Calculated properties

compound	symmetry	system	expt.	method	remark	formation energy [eV/atom]
rhombohedral KPaAs$_{2}$ (potassium protactinium arsenide)	R-3m, #166	-	-	DFT-r2SCAN	-	-1.03
Ta3Re2B2	Cmmm	-	-	DFT-r2SCAN	-	-0.70
orthorhombic Rb$_{3}$CoO$_{2}$ (rubidium cobalt oxide)	Pnma, #62	-	-	DFT-r2SCAN	-	-1.16
monoclinic TlRuV$_{2}$O$_{8}$ (thallium ruthenium vanadium oxide)	C2/m, #12	-	-	DFT-r2SCAN	-	-1.90
trigonal Ce$_{2}$PoO$_{6}$	P-3m1, #164	-	-	DFT-r2SCAN	-	-2.82
Ni2Cu3	Immm	-	-	SevenNet-l3i5 (machine-learned potential)	-	0.00
orthorhombic Co$_{2}$FeF$_{8}$ (cobalt iron fluoride)	Fmm2, #42	-	-	r2SCAN+U	-	-2.32
BaPd	P63/mmc	-	-	DFT-r2SCAN	-	-0.52
monoclinic barium chloroplatinate (BaPtCl$_{6}$)	C2/c, #15	-	BaPtCl6 (phase not stated): formation enthalpy -284.9 kcal/mol (298 K)	r2SCAN+rVV10	-	-1.60
orthorhombic KBaSr$_{2}$Ca$_{4}$Nb$_{8}$O$_{24}$	Pmmm, #47	-	-	DFT-r2SCAN	-	-3.04
Ge2SSe	P4/mmm	-	-	DFT-PBEsol	-	-0.26
rhombohedral Ce$_{2}$SnAt$_{2}$	R-3m, #166	-	-	r2SCAN+rVV10	-	-1.15
tetragonal Lu$_{2}$SbPO$_{8}$	P-42m, #111	-	-	WC	-	-2.58
Sn3Ge5Si2O20	P2	-	-	DFT-r2SCAN	-	-2.02
monoclinic CsTiVBr$_{6}$ (cesium titanium vanadium bromide)	C2, #5	-	-	r2SCAN+U+rVV10	-	-1.48
rhombohedral YSc$_{2}$AlO$_{6}$ (yttrium scandium aluminum oxide)	R3, #146	-	-	DFT-PBEsol	-	-3.36
tetragonal MnFe$_{3}$N$_{4}$ (manganese iron nitride)	I-42m, #121	-	-	DFT-r2SCAN	-	-0.21
CmAs23Te12Se24	Cm	-	-	r2SCAN+rVV10	-	-0.16
orthorhombic ordered Cd$_{0.5}$Hg$_{0.5}$Ru$_{2}$P	Amm2, #38	1 + 1 superlattice	-	BEEF-vdW	doubtful: it includes the strain energy of another functional's geometry	-0.18
KScO2	P63/mmc	-	-	DFT-r2SCAN	-	-3.03
rhombohedral intermetallic Ca$_{2}$Rh$_{3}$Pd	R-3m, #166	-	-	PET-OMat-S (machine-learned potential)	-	-0.47
rhombohedral intermetallic Cs$_{4}$CdBi$_{2}$	R-3m, #166	-	-	r2SCAN+rVV10	-	-0.51
tau-Ti$_{2}$Co$_{21}$B$_{6}$	-	-	-	DFT-r2SCAN	-	-0.22
tetragonal CaMg$_{2}$H$_{6}$ (calcium magnesium hydride)	P4/mmm, #123	-	-	LAK	-	-0.40
orthorhombic ordered Cs$_{0.5}$Rb$_{0.5}$Se	Pmc2$_{1}$, #26	-	-	DFT-PBEsol	-	-0.93
triclinic C$_{11}$H$_{10}$O$_{4}$	P-1, #2	-	-	r2SCAN+rVV10	-	-0.29
rhombohedral Li$_{3}$NbS$_{3}$Se	R3m, #160	-	-	DFT-r2SCAN	-	-1.30
In3AuAl3Ge2	P-62m	-	-	MACE-MPA-0 (machine-learned potential)	-	-0.02
triclinic KPdVO$_{4}$ (potassium palladium vanadium oxide)	P-1, #2	-	-	r2SCAN+rVV10	-	-1.91
rhombohedral Ti$_{3}$VWN$_{5}$ (titanium vanadium tungsten nitride)	R3m, #160	-	-	DFT-PBEsol	-	-1.41
tetragonal intermetallic Sc$_{4}$PdCu$_{3}$	P4/mmm, #123	-	-	DFT-r2SCAN	-	-0.43
orthorhombic intermetallic Y$_{6}$Mg$_{5}$Ga	Cmmm, #65	-	-	DFT-r2SCAN	-	-0.21